First-principles data

Task: estimate the r2SCAN+rVV10 result for rhombohedral MoS2.
Answer: ∂Pa/∂T at constant strain at 300 K 1.9 MPa/K, b-axis thermal pressure coefficient at 300 K 1.9 MPa/K and compressive thermal stress along c per unit temperature rise in a fixed cell at 300 K 0.60 MPa/K

Task: estimate the r2SCAN result for Al3Zr5C in P6_3/mcm, No. 193.
Answer: ∂Pa/∂T at constant strain at 300 K 2.0 MPa/K, b-axis thermal pressure coefficient at 300 K 2.0 MPa/K and compressive thermal stress along c per unit temperature rise in a fixed cell at 300 K 2.4 MPa/K

Task: estimate the r2SCAN result for α-ZrSi.
Answer: ∂Pa/∂T at constant strain at 300 K 3.3 MPa/K, b-axis thermal pressure coefficient at 300 K 3.3 MPa/K and compressive thermal stress along c per unit temperature rise in a fixed cell at 300 K 3.2 MPa/K

Task: estimate the r2SCAN result for hexagonal La2O2S.
Answer: ∂Pa/∂T at constant strain at 300 K 2.9 MPa/K, b-axis thermal pressure coefficient at 300 K 2.9 MPa/K and compressive thermal stress along c per unit temperature rise in a fixed cell at 300 K 2.9 MPa/K

Q: What does r2SCAN give for MgZnS2 in P-4m2?
A: The ∂Pa/∂T at constant strain at 300 K is 1.3 MPa/K, the b-axis thermal pressure coefficient at 300 K is 1.3 MPa/K and the compressive thermal stress along c per unit temperature rise in a fixed cell at 300 K is 1.2 MPa/K.

Q: What does r2SCAN give for T′-phase CuLa2O4?
A: The ∂Pa/∂T at constant strain at 300 K is 4.7 MPa/K, the b-axis thermal pressure coefficient at 300 K is 4.7 MPa/K and the compressive thermal stress along c per unit temperature rise in a fixed cell at 300 K is 4.4 MPa/K.

Task: estimate the r2SCAN result for Pd4Nb5P4 in I4/m, No. 87.
Answer: ∂Pa/∂T at constant strain at 300 K 4.9 MPa/K, b-axis thermal pressure coefficient at 300 K 4.9 MPa/K and compressive thermal stress along c per unit temperature rise in a fixed cell at 300 K 5.9 MPa/K